Calculated properties

| Crystal | Symmetry | Case | Method | Result |
|---|---|---|---|---|
| C₅H₄ClNO₂ | P2₁/c, #14 | - | r²SCAN+SOC | spin-orbit-induced spin splitting in the valence band 0.00 meV; valence-band spin-splitting strength αv 0.00 eV Å; SOC-induced conduction-band spin splitting 0.00 meV; linear spin-splitting coefficient of the conduction band 0.00 eV Å |
| clausthalite (PbSe) | - | electrons | HSE06+SOC | thermopower at 600 K for a doping level of 1e+18 cm⁻³ -88 μV K⁻¹; thermopower at 600 K for a doping level of 1e+19 cm⁻³ -187 μV K⁻¹; thermopower at 600 K for a doping level of 1e+20 cm⁻³ -93 μV K⁻¹ |
| Cr₂Ti₃Sn(PO₄)₆ | P1, #1 | - | HSE06 | size of the largest magnetic moment inside any chromium atomic sphere 3.27 μ_B; size of the largest magnetic moment inside any titanium atomic sphere 0.69 μ_B |
| CaY₂F₈ | Fmm2, #42 | - | r2SCAN | dimensionless Fröhlich coupling strength for electrons 4.39; polaron binding energy for electrons 236 meV; polaron effective mass m*p (electron) 1.9 m₀; hole Fröhlich coupling constant 22.2; mean energy of the longitudinal polar phonons 51 meV |
| double perovskite Sr₂CaTeO₆ | - | - | HSE06 | total magnetic moment per atom 0.0 μB per atom |
| Be₂AlCN | R3m, #160 | temperature: 300 | r2SCAN | lattice thermal conductivity along the most conductive direction at room temperature (BTE, r2SCAN) 52.15 W m⁻¹ K⁻¹; isotopically pure average lattice thermal conductivity at room temperature (r2SCAN, BTE) 50.14 W m⁻¹ K⁻¹; r2SCAN BTE 4ph share of heat-carrying phonon scattering at room temperature 2.8 %; MFP below which phonons contribute 50% of κ_lat at room temperature (r²SCAN, BTE) 72.5 nm; a-axis lattice thermal conductivity at room temperature (r2SCAN, phonon BTE) 52.15 W m⁻¹ K⁻¹; b-axis κl at room temperature obtained by solving the BTE with the r²SCAN functional 52.15 W m⁻¹ K⁻¹ |
| BaP₂ | P2₁/c, #14 | at 300 K | r²SCAN+rVV10 | phonon frequency below which 50% of the heat is carried for a grain size of 100 nm 40 cm⁻¹; phonon frequency below which 90% of the heat is carried for a grain size of 100 nm 97 cm⁻¹ |
| ZnAl2Te3Se | P1 | - | r2SCAN | RI for light linearly polarised in the direction θ = 51° (from z), φ = −62° (from x) 2.624; RI for light linearly polarised in the direction θ = 80° (from z), φ = 36° (from x) 2.641; RI for light linearly polarised in the direction θ = 41° (from z), φ = 137° (from x) 2.669 |